Simulation summary

When La2Rh4CuSn3 (space group P-4m2, tetragonal) is calculated with r2SCAN, the volume-specific absorption cross-section σ_abs/V of a small sphere in H₂O (400–700 nm) is 19 μm²/μm³ and the volume-specific absorption cross-section σ_abs/V of a small sphere in H₂O (700–1350 nm) is 6.1 μm²/μm³.
We ran r2SCAN on Mg2Pd3Hg (space group Cmmm, orthorhombic) and found that its volume-specific absorption cross-section σ_abs/V of a small sphere in H₂O (400–700 nm) is 28 μm²/μm³ and its volume-specific absorption cross-section σ_abs/V of a small sphere in H₂O (700–1350 nm) is 4.0 μm²/μm³.
We ran r2SCAN on quadruple perovskite AgCu3V4O12 and found that its volume-specific absorption cross-section σ_abs/V of a small sphere in H₂O (400–700 nm) is 16 μm²/μm³ and its volume-specific absorption cross-section σ_abs/V of a small sphere in H₂O (700–1350 nm) is 8.9 μm²/μm³.
We ran r2SCAN on Nb2IrPd (space group P4/mmm, tetragonal) and found that its volume-specific absorption cross-section σ_abs/V of a small sphere in H₂O (400–700 nm) is 11 μm²/μm³ and its volume-specific absorption cross-section σ_abs/V of a small sphere in H₂O (700–1350 nm) is 4.4 μm²/μm³.
When Ru2HfGa (space group Fm-3m, cubic) is calculated with r2SCAN, the volume-specific absorption cross-section σ_abs/V of a small sphere in H₂O (400–700 nm) is 11 μm²/μm³ and the volume-specific absorption cross-section σ_abs/V of a small sphere in H₂O (700–1350 nm) is 8.0 μm²/μm³.
When Mg3Ni2Ga9 (space group Immm, orthorhombic) is calculated with r2SCAN, the volume-specific absorption cross-section σ_abs/V of a small sphere in H₂O (400–700 nm) is 9.5 μm²/μm³ and the volume-specific absorption cross-section σ_abs/V of a small sphere in H₂O (700–1350 nm) is 3.2 μm²/μm³.
When ThPa2Fe (space group Cmcm) is calculated with r2SCAN, the volume-specific absorption cross-section σ_abs/V of a small sphere in H₂O (400–700 nm) is 8.3 μm²/μm³ and the volume-specific absorption cross-section σ_abs/V of a small sphere in H₂O (700–1350 nm) is 2.7 μm²/μm³.
When RhPd4In5 (space group P4/mmm) is calculated with r2SCAN, the volume-specific absorption cross-section σ_abs/V of a small sphere in H₂O (400–700 nm) is 28 μm²/μm³ and the volume-specific absorption cross-section σ_abs/V of a small sphere in H₂O (700–1350 nm) is 5.1 μm²/μm³.
We ran r2SCAN on Zr2WB6 (space group P6/mmm, hexagonal) and found that its volume-specific absorption cross-section σ_abs/V of a small sphere in H₂O (400–700 nm) is 19 μm²/μm³ and its volume-specific absorption cross-section σ_abs/V of a small sphere in H₂O (700–1350 nm) is 4.8 μm²/μm³.
We ran r2SCAN on CaNi3Al2 (space group P6/mmm) and found that its volume-specific absorption cross-section σ_abs/V of a small sphere in H₂O (400–700 nm) is 28 μm²/μm³ and its volume-specific absorption cross-section σ_abs/V of a small sphere in H₂O (700–1350 nm) is 3.9 μm²/μm³.
When Zr2Pd2Cu (space group P4/mbm) is calculated with r2SCAN, the volume-specific absorption cross-section σ_abs/V of a small sphere in H₂O (400–700 nm) is 14 μm²/μm³ and the volume-specific absorption cross-section σ_abs/V of a small sphere in H₂O (700–1350 nm) is 6.0 μm²/μm³.
When La2Mg4RhPt (space group Amm2) is calculated with r2SCAN, the volume-specific absorption cross-section σ_abs/V of a small sphere in H₂O (400–700 nm) is 19 μm²/μm³ and the volume-specific absorption cross-section σ_abs/V of a small sphere in H₂O (700–1350 nm) is 6.2 μm²/μm³.
We ran r2SCAN on Sr2NiCu6Zn (space group C2/m) and found that its volume-specific absorption cross-section σ_abs/V of a small sphere in H₂O (400–700 nm) is 23 μm²/μm³ and its volume-specific absorption cross-section σ_abs/V of a small sphere in H₂O (700–1350 nm) is 5.6 μm²/μm³.
We ran r2SCAN on Sr2Pd5Si4 (space group Cmce, orthorhombic) and found that its volume-specific absorption cross-section σ_abs/V of a small sphere in H₂O (400–700 nm) is 24 μm²/μm³ and its volume-specific absorption cross-section σ_abs/V of a small sphere in H₂O (700–1350 nm) is 7.9 μm²/μm³.
We ran r2SCAN on AuSbAs2 (space group R3m, rhombohedral) and found that its volume-specific absorption cross-section σ_abs/V of a small sphere in H₂O (400–700 nm) is 4.5 μm²/μm³ and its volume-specific absorption cross-section σ_abs/V of a small sphere in H₂O (700–1350 nm) is 1.1 μm²/μm³.
We ran r2SCAN on MnNiRhGe (space group I-4m2, tetragonal) and found that its volume-specific absorption cross-section σ_abs/V of a small sphere in H₂O (400–700 nm) is 15 μm²/μm³ and its volume-specific absorption cross-section σ_abs/V of a small sphere in H₂O (700–1350 nm) is 5.8 μm²/μm³.
We ran r2SCAN+rVV10 on Ca3Ir (space group Cmcm) and found that its volume-specific absorption cross-section σ_abs/V of a small sphere in H₂O (400–700 nm) is 26 μm²/μm³ and its volume-specific absorption cross-section σ_abs/V of a small sphere in H₂O (700–1350 nm) is 7.1 μm²/μm³.
When Ag7Al2 (space group P-3m1, trigonal) is calculated with r2SCAN, the volume-specific absorption cross-section σ_abs/V of a small sphere in H₂O (400–700 nm) is 31 μm²/μm³ and the volume-specific absorption cross-section σ_abs/V of a small sphere in H₂O (700–1350 nm) is 0.66 μm²/μm³.
When Mg3Rh3CuZn2 (space group P-62m, hexagonal) is calculated with r2SCAN, the volume-specific absorption cross-section σ_abs/V of a small sphere in H₂O (400–700 nm) is 19 μm²/μm³ and the volume-specific absorption cross-section σ_abs/V of a small sphere in H₂O (700–1350 nm) is 5.4 μm²/μm³.
When Pd7ZnBi2As2 (space group C2/m, monoclinic) is calculated with r2SCAN, the volume-specific absorption cross-section σ_abs/V of a small sphere in H₂O (400–700 nm) is 15 μm²/μm³ and the volume-specific absorption cross-section σ_abs/V of a small sphere in H₂O (700–1350 nm) is 3.2 μm²/μm³.
When Sr2Pd2Au (space group Immm) is calculated with r2SCAN, the volume-specific absorption cross-section σ_abs/V of a small sphere in H₂O (400–700 nm) is 22 μm²/μm³ and the volume-specific absorption cross-section σ_abs/V of a small sphere in H₂O (700–1350 nm) is 8.7 μm²/μm³.
We ran r2SCAN on HfZr2Zn2 (space group P4/mbm) and found that its volume-specific absorption cross-section σ_abs/V of a small sphere in H₂O (400–700 nm) is 21 μm²/μm³ and its volume-specific absorption cross-section σ_abs/V of a small sphere in H₂O (700–1350 nm) is 7.4 μm²/μm³.
When TiVIn2 (space group P4/mmm, tetragonal) is calculated with r2SCAN, the volume-specific absorption cross-section σ_abs/V of a small sphere in H₂O (400–700 nm) is 13 μm²/μm³ and the volume-specific absorption cross-section σ_abs/V of a small sphere in H₂O (700–1350 nm) is 5.4 μm²/μm³.
We ran r2SCAN on SrCaMgAl (space group F-43m, cubic) and found that its volume-specific absorption cross-section σ_abs/V of a small sphere in H₂O (400–700 nm) is 24 μm²/μm³ and its volume-specific absorption cross-section σ_abs/V of a small sphere in H₂O (700–1350 nm) is 8.1 μm²/μm³.
When Ta5RuRh4 (space group P4/mmm, tetragonal) is calculated with r2SCAN, the volume-specific absorption cross-section σ_abs/V of a small sphere in H₂O (400–700 nm) is 10 μm²/μm³ and the volume-specific absorption cross-section σ_abs/V of a small sphere in H₂O (700–1350 nm) is 6.2 μm²/μm³.
When Nb3SeS3 (space group P6_3/m, hexagonal) is calculated with r2SCAN, the volume-specific absorption cross-section σ_abs/V of a small sphere in H₂O (400–700 nm) is 12 μm²/μm³ and the volume-specific absorption cross-section σ_abs/V of a small sphere in H₂O (700–1350 nm) is 3.8 μm²/μm³.
When La2Ag4ZnAl3 (space group P-4m2, tetragonal) is calculated with r2SCAN, the volume-specific absorption cross-section σ_abs/V of a small sphere in H₂O (400–700 nm) is 30 μm²/μm³ and the volume-specific absorption cross-section σ_abs/V of a small sphere in H₂O (700–1350 nm) is 5.9 μm²/μm³.
We ran r2SCAN on Sr4Au2N (space group I4/mmm, tetragonal) and found that its volume-specific absorption cross-section σ_abs/V of a small sphere in H₂O (400–700 nm) is 34 μm²/μm³ and its volume-specific absorption cross-section σ_abs/V of a small sphere in H₂O (700–1350 nm) is 12 μm²/μm³.
When ScHfIrGa (space group P4mm, tetragonal) is calculated with r2SCAN, the volume-specific absorption cross-section σ_abs/V of a small sphere in H₂O (400–700 nm) is 15 μm²/μm³ and the volume-specific absorption cross-section σ_abs/V of a small sphere in H₂O (700–1350 nm) is 4.8 μm²/μm³.
We ran r2SCAN+rVV10 on AgTaNbS4 (space group P3m1, trigonal) and found that its volume-specific absorption cross-section σ_abs/V of a small sphere in H₂O (400–700 nm) is 6.5 μm²/μm³ and its volume-specific absorption cross-section σ_abs/V of a small sphere in H₂O (700–1350 nm) is 2.7 μm²/μm³.
We ran r2SCAN on ScNiSb2 (space group P4/nmm, tetragonal) and found that its volume-specific absorption cross-section σ_abs/V of a small sphere in H₂O (400–700 nm) is 16 μm²/μm³ and its volume-specific absorption cross-section σ_abs/V of a small sphere in H₂O (700–1350 nm) is 5.5 μm²/μm³.
When La4AsSe3 (space group Pm-3m, cubic) is calculated with r2SCAN+rVV10, the volume-specific absorption cross-section σ_abs/V of a small sphere in H₂O (400–700 nm) is 16 μm²/μm³ and the volume-specific absorption cross-section σ_abs/V of a small sphere in H₂O (700–1350 nm) is 27 μm²/μm³.